r2SCAN+rVV10 gives RbAuNpTe3 [Cmcm] a VB1–VB2 splitting in the spin channel of the VBM of 0.00 eV.
r²SCAN gives a (100)-oriented Mg4CuGa surface [I422] (top layer 2 Mg, then CuGa) a surface energy γ of 0.9 J/m^2.
PBEsol predicts that FeCo4Ni [P6/mmm] (on the lattice of FeCo4Pt) has a magnetic moment of 1.7 Bohr magnetons per atom.
r2SCAN-L gives WPt [Pmma] a D(E) averaged from about 0.4 eV below to about 0.4 eV above E_F of 0.593 states/eV per atom.
r2SCAN+rVV10 predicts that NH4Li(NH3)4PNH2S3·NH3 [P-1] has a heat of formation of -0.5 eV/atom.
WC gives ZrTaN [P4/nmm] a D(E) averaged from about 0.2 eV below to about 0.2 eV above E_F of 0.462 states/eV per atom.
r2SCAN+rVV10 gives CsTbCdSe3 [Cmcm] an electron mass parallel to the a-axis of 0.28 m0, an electron effective mass along [001] of 1.1 m0 and an electron effective mass along b of 1.2 m0.
HSE06+BSE gives AlBN2 [Cm] (under biaxial strain of +0.5% in the (100) plane) a binding energy E_bind of the lowest momentum-direct exciton of 0.383 eV, a lowest bright exciton energy of 4.348 eV and a n(589 nm) with excitonic effects of 2.332.
r²SCAN gives La2Pt4In3Ge [P-4m2] an EFG tensor eigenvalue V_zz for La of -1.02 ×10²¹ V/m², a La NQCC (absolute value) of 5.08 MHz, a highest La NQR frequency of 0.983 MHz, an EFG tensor eigenvalue V_zz for Ge of -3.20 ×10²¹ V/m² and an asymmetry parameter of the electric field gradient at Ge of 0.00.
r²SCAN gives Na2NpSnS4 [P2/m] an average electron effective mass of 6.60 m0.
MGGAC gives the (10-10) surface of Hf3IrAl3Si2 [P-62m] (11.3 Å film) a D(E) averaged from about 0.2 eV below to about 0.2 eV above E_F of 0.437 states/eV per atom.
an optimally tuned hybrid (PBE-based) predicts that SrBiS2F [P4/nmm] has a tuned amount of Fock exchange in the short range of 28.8 % and a spread of the Wannier function used for tuning of 2.28 Å².
r²SCAN gives SrY4Rh5 [P4/mmm] a hyperbolic bandwidth of 0.00 eV and an absorptive part ε_2 of the interband dielectric function averaged from 800 to 2500 nm of 29.
Boltzmann equation in PET-MAD, on a structure that the potential relaxed and DFT didn't gives Tl2Ag2SiTe4 [Fmm2] (temperature: 300) a MLIP-predicted mean relative line width of the phonon modes at 300 K from the Peierls-Boltzmann equation of 27.68 %.
r2SCAN with HSE06 band edges gives Cl at the O position in InSbO4 (indium antimonate) [P2_1/c] (4e (0.17, 0.17, 0.37)) (remark: further charges may be stable) a (0/+) charge transition level above the VBM of 2.71 eV and a (0/+) charge transition level below the CBM of 0.02 eV.
r2SCAN+U predicts that Rb4NaCe3O8 [R-3m] has an EFG tensor eigenvalue V_zz for Na of 1.01 ×10²¹ V/m², an asymmetry parameter of the electric field gradient at Na of 0.00, a Na NQCC (absolute value) of 2.54 MHz and a highest Na NQR frequency of 1.27 MHz.
r²SCAN predicts that RhPd2PtGa2 [Pmc2_1] has an average Bader volume of Rh of 15.5 Å3, an average Bader volume of Pd of 15.7 Å3, an average Bader volume of Pt of 18.1 Å3 and an average Bader volume of Ga of 10.8 Å3.
r2SCAN+U gives CoTi3Sn2(PO4)6 [P1] an average Bader volume of Co of 9.4 Å3, an average Bader volume of Ti of 6.8 Å3, an average Bader volume of Sn of 24.2 Å3, an average Bader volume of P of 2.8 Å3 and an average Bader volume of O of 15.6 Å3.
r²SCAN gives TiWNi6 [P-6m2] a density of states at the Fermi level of 0.40 per eV per atom.
r²SCAN gives MgAl2GeN4 [I-42m] (T/K = 600) a lattice thermal conductivity κ_L of 40 W/(m K), a monoisotopic lattice thermal conductivity of 42 W/(m K), a lattice thermal conductivity κ_L for 100 nm grains of 22 W/(m K), a thermal diffusivity α (lattice only) of 12 mm²/s, a ρc_v of 3.30 MJ/(m³ K) and a heat-capacity-weighted anharmonic linewidth (% of frequency) of 0.63.
r2SCAN+D3(BJ) gives Se (selenium) [C2/c] (at 2 gigapascals) a harmonic mean of the directional hole effective masses of 0.314 m0. As measured, Se (trigonal, P3121) at ambient pressure has a hole mass of 1.4 m_e (density-of-states).
r²SCAN predicts that La5RuZn2 [Pbam] has a Zn NQCC (absolute value) of 10.5 MHz and a highest Zn NQR frequency of 3.12 MHz.
r²SCAN predicts that a (101)-oriented CaRh2Si2 surface [I4/mmm] (top layer a half-occupied layer of Ca, then Rh) has a vacuum work function of 3.0 eV.
r²SCAN gives Hf2V3Ge [P6_3/mmc] a V NQCC (absolute value) of 4.57 MHz, a highest V NQR frequency of 0.959 MHz, an EFG tensor eigenvalue V_zz for Ge of -8.14 ×10²¹ V/m², an asymmetry parameter of the electric field gradient at Ge of 0.07, a Ge NQCC (absolute value) of 38.6 MHz and a highest Ge NQR frequency of 6.43 MHz.
r²SCAN predicts that Zn3P2S8 [P-4n2] has a nearest-neighbour bond length d(P–S) of 2.01 Å and a nearest-neighbour bond length d(Zn–S) of 2.30 Å.
r²SCAN gives Pd2Pt9Zn [P4/mmm] a perceptual lightness L* of 90, a CIELAB red-green coordinate a* of -1, a colour coordinate b* of 6 and a C* of 6.
r2SCAN+U+rVV10 predicts that RbCuMnCl5 [C2/c] has a nearest-neighbour bond length d(Cu–Cl) of 2.26 Å, a nearest-neighbour bond length d(Mn–Cl) of 2.43 Å and a nearest-neighbour bond length d(Rb–Cl) of 3.20 Å.
r²SCAN gives MgCdTe2 [R3m] an electron-phonon contribution to the band gap temperature coefficient at 300 K (fixed lattice) of -0.54 meV/K, a constant-volume zero-point band-gap renormalisation of -58 meV and a phonon-induced band gap shift at 300 K (fixed lattice, including zero-point motion) of -193 meV.
r2SCAN+rVV10 predicts that C10H18Cu3N4O16P4 [P-1] has an effective hole mass in the layer plane of 7.1 m0, a hole density-of-states effective mass of 5.5 m0, an effective DOS N_v (T = 300 K) of 3.2e+20 cm^-3, a VB1–VB2 splitting in the spin channel of the VBM of 0.01 eV and an absolute energy difference between the majority- and minority-spin VBMs of 0.09 eV.
BEEF-vdW predicts that HfZr2Au [P4/mmm] (remark: without LO-TO splitting) has a highest Γ-point phonon frequency of 172 1/cm.
r2SCAN+rVV10 shifted to the HSE06 gap predicts that Rb4EuBr6 [R-3c] has a n_o(589 nm) of 1.65 and an index of refraction for c-polarized light (589 nm) of 1.66.
r²SCAN gives HfSn11O24 [Pmmm] an elastic shear modulus of 99 GPa and an E-modulus of 256 GPa.